Computed values

## PbBeS2 (space group P-6m2)
rVV10 results
cell volume (8 atoms): 202.1 Å³
volume per atom: 25.27 Å³

## FeCo2Ni2 (space group I4mm)
GGA-PBEsol results
cell volume (10 atoms): 105.5 Å³

## CsV2F6 (space group P63/mmc)
r²SCAN+U results
cell volume (18 atoms): 299.9 Å³

## PtZnGe4N4 (space group P4_2/mcm)
r²SCAN+rVV10 results
remark: doubtful: it relaxed to a cell whose proportions differ from the given one's by over 8%
cell volume: 592.6 Å³
number of atoms in the cell: 20

## KLi2(OH)3 (space group Ama2)
r²SCAN+rVV10 results
cell volume (Z = 4): 330.8 Å³
volume per atom: 9.190 Å³

## La5YAu4In2 (space group I4mm)
GGA-PBEsol results
cell volume (24 atoms): 631.6 Å³

## YSc2In3AlGaN8 (space group Cm)
GGA-PBE results
cell volume: 386.7 Å³
number of formula units Z: 2

## Ba2AgSb (space group R3m)
PET-OMat-S (machine-learned potential) results
cell volume (hexagonal axes, 12 atoms): 547.6 Å³

## Cs2KF4 (space group I4/mmm)
r²SCAN results
cell volume (14 atoms): 346.9 Å³
volume per atom: 24.78 Å³

## LaPdCuZn (space group R3m)
SevenNet-l3i5 (machine-learned potential) results
cell volume (hexagonal axes, 12 atoms): 240.3 Å³

## Ti9W11N20 (space group Pm)
r²SCAN results
cell volume (40 atoms): 393.6 Å³

## Sr2PdH4 (space group I4/mmm)
HSE results
cell volume (14 atoms): 211.5 Å³

## zirconium dinitrate oxide (space group R-3)
r²SCAN+rVV10 results
cell volume (hexagonal axes): 2538 Å³
number of formula units Z: 18

## BaGaH5 (space group Pmn21)
r²SCAN results
cell volume (14 atoms): 196.4 Å³

## BaCdTiSe4 (space group P2_1/m)
GGA-PBEsol results
cell volume: 385.5 Å³
number of formula units Z: 2
volume per atom: 27.53 Å³

## B2 ZnAu (space group Pm-3m)
MACE-MPA-0 (machine-learned potential) results
cell volume: 32.31 Å³
number of atoms in the cell: 2

## Zr3IrNi2Zn3 (space group P-62m)
SevenNet-l3i5 (machine-learned potential) results
cell volume: 148.4 Å³
number of atoms in the cell: 9

## copper germanium selenide (space group P31m)
r²SCAN results
cell volume (Z = 2): 261.7 Å³
volume per atom: 21.81 Å³

## lutetium sesquioxide (space group R-3c)
MACE-MPA-0 (machine-learned potential) results
cell volume (hexagonal axes): 407.5 Å³
number of formula units Z: 6
volume per atom: 13.58 Å³

## LaRuSn2 (space group Cmcm)
r²SCAN results
cell volume: 377.4 Å³
number of formula units Z: 4

## RhCu4 (space group I4/mmm)
PET-MAD-S 1.6 (machine-learned potential) results
cell volume: 120.2 Å³
number of formula units Z: 2

## FePbF6 (space group R-3)
r²SCAN results
cell volume (hexagonal axes, Z = 3): 430.2 Å³

## Pb2ScNbO6 (space group P21/c)
r²SCAN results
cell volume (20 atoms): 267.0 Å³

## InGa6P3As4 (space group R3m)
GFN1-xTB (tight binding) results
cell volume (hexagonal axes): 986.5 Å³
number of formula units Z: 3
volume per atom: 23.49 Å³

## Pu2Br2Cl3 (space group C2/m)
r²SCAN+rVV10 results
cell volume (Z = 2): 354.9 Å³

## PdNiSi2 (space group Pmn2_1)
GGA-PBE results
cell volume (Z = 2): 109.7 Å³

## LiLa3Ti2O9 (space group P2_1/c)
r²SCANh results
cell volume: 728.4 Å³
number of atoms in the cell: 60

## Mo3Ru2Ni (space group P-6m2)
GGA-PBEsol results
cell volume (6 atoms): 83.32 Å³

## rutile VO2 (space group P42/mnm)
GGA-PBEsol results
cell volume (Z = 2): 57.84 Å³
volume per atom: 9.640 Å³

## AgGaTe2 (space group I-42d)
DFT-LDA results
cell volume (16 atoms): 463.2 Å³

## ScZrZn2 (space group Fm-3m)
DFT-LDA results
cell volume (16 atoms): 272.3 Å³

## Co2PtNi4 (space group C2/m)
EAM (force field) results
cell volume: 162.0 Å³
number of formula units Z: 2